| compound | symmetry | functional | result |
|---|---|---|---|
| NiCo3Pt4Mn | Imm2 | DFT (PBEsol) | unit cell volume (18 atoms) 232.5 Å³ |
| ScKP4O12 | C2/c | r²SCAN+rVV10 | unit cell volume 856.8 Å³; number of atoms in the cell 72 |
| Pt2Mo | Immm | PET-OMAD-S (machine-learned potential) | cell volume (Z = 2) 89.16 Å³ |
| NiBa2Ge2P5 | P-1 | r2SCAN meta-GGA | volume of the unit cell 1893 Å³; number of atoms in the cell 80 |
| AlRh4Nb | F-43m | DFT (PBEsol) | cell volume (Z = 4) 360.0 Å³ |
| NiMgLa2O6 | R-3 | HSE06 hybrid DFT | unit-cell volume (hexagonal axes) 339.0 Å³; number of atoms in the cell 30 |
| ordered Cd0.5Zn0.5S | P3m1 | PET-OMat-S (machine-learned potential) | cell volume (8 atoms) 184.8 Å³ |
| Sn2GeSi | P3m1 | DFT (PBEsol) | cell volume V 110.1 Å³; number of formula units Z 1 |
| Sn2ReMoTe8 | P3m1 | rev-vdW-DF2 | unit-cell volume (Z = 1) 337.3 Å³ |
| BiAg3S4 | I-42m | r2SCAN meta-GGA | cell volume 399.1 Å³; number of formula units Z 2 |
| GaInAs2 | P3m1 | DFT (PBEsol) | volume of the unit cell 101.8 Å³; number of formula units Z 1 |
| LiInSnO4 | Imma | r²SCAN+rVV10 | unit-cell volume 352.5 Å³; number of atoms in the cell 28 |
| ZrCl2I2 | C2/c | HSE06+D3 | volume of the conventional unit cell (Z = 4) 741.3 Å³; volume per atom 37.07 Å³ |
| CoCuF6 | C2 | r²SCAN+U | conventional cell volume 173.0 Å³; number of atoms in the cell 16; volume per atom 10.81 Å³ |
| LiAgCl2 | R-3m | DFT (PBEsol) | unit cell volume (hexagonal axes, Z = 3) 254.7 Å³ |
| RhCoF6 | R-3 | HSE06 hybrid DFT | conventional cell volume (hexagonal axes) 310.6 Å³; number of formula units Z 3; volume per atom 12.94 Å³ |